crystal; symmetry; system; functional; remark; result
(101̄0)-oriented Rh₃Y₂Zr surface; P3̄m1; 8.2-Å-thick slab; DFT (PBEsol); -; density of states within about 0.2 eV of the Fermi level 0.554 states/eV per atom
AlB₂P₃; P3m1; -; HSE06 hybrid DFT; -; volume 14 Å³/atom
Fe₄Hf₅Zn; P4/mmm; -; r2SCAN meta-GGA; metallic, and in good metals electrons carry most of the heat; "bulk over shear modulus 1.99; longitudinal sound speed 4.38 km/s; transverse sound speed 2.40 km/s; mean sound speed 2.68 km/s; Debye temperature 317 K; minimum lattice thermal conductivity 0.81 W/(m K)"
DyVO4; I41/amd; (310) surface; r2SCAN+rVV10; -; surface energy 1.0 J/m2
ordered HgSn₀.₅Si₀.₅P₂; I4̄; -; r2SCAN meta-GGA; -; "lattice thermal conductivity along a at 300 K by the Boltzmann equation in r2SCAN 2.12 W/(m K); lattice thermal conductivity along b at 300 K by the Boltzmann equation in r2SCAN 2.12 W/(m K); lattice thermal conductivity along c at 300 K by the Boltzmann equation in r2SCAN 1.74 W/(m K); free path beyond which half of the heat is carried at 300 K by the Boltzmann equation in r2SCAN 93.9 nm; mean lattice thermal conductivity with one isotope of each element at 300 K by the Boltzmann equation in r2SCAN 2.01 W/(m K); share of the heat-carrying phonons' scattering that is by four-phonon collisions at 300 K by the Boltzmann equation in r2SCAN 26.4 %"
A-type La₂O₃; -; H interstitial defect complexed with a Ge-for-La substitution; PBE0; -; binding energy (positive if they attract) (Ge_La(+1) + H_i(+1) → Ge_La–H_i(+2)) 0.71 eV
Ba₂LaO₆Os; C2/m; -; r2SCAN meta-GGA; -; volume 16 Å³/atom
NaSrRhF6; P312; -; PBEsol+DMFT; -; "largest lasting moment of a d shell in the paramagnet 0.014 μB; largest instantaneous moment of a d shell 0.780 μB"
AgIn₂Zn₂; C2/c; -; r2SCAN meta-GGA; -; resistivity times mean free path along worst axis 13.3 ×10⁻¹⁶ Ω m²
ordered In₀.₅Al₀.₅Sb; P4̄m2; -; r2SCAN+rVV10; -; calculated least direct gap with spin-orbit coupling 0.81 eV
alpha-SnO; P4/nmm; electrons; r2SCAN + SOC; The undoped crystal's own electrons and holes change the coefficient by 10 μV/K or more up to 10¹⁹ per cm³ at 300 K, up to 10¹⁹ at 600 K and up to 10²⁰ at 900 K, and the second set's often at heavier doping and lower temperature too. Those values hang on the gap, and on giving electrons and holes the same relaxation time. r2SCAN usually makes a gap too narrow. HSE06 gives these bands a gap of 0.27 eV; "Seebeck coefficient at 600 K (doping 1e+18 per cm³) -91 μV/K; Seebeck coefficient at 600 K (doping 1e+19 per cm³) -103 μV/K; Seebeck coefficient at 600 K (doping 1e+20 per cm³) -110 μV/K"
AsBaKO₄; Pnma; -; r2SCAN meta-GGA; -; calculated band gap 5.0 eV